## MgCdO2 in R3m, at 4 GPa
GGA-PBEsol results
remark: without LO-TO splitting
highest phonon wavenumber at q = 0 (without LO–TO splitting): 581 1/cm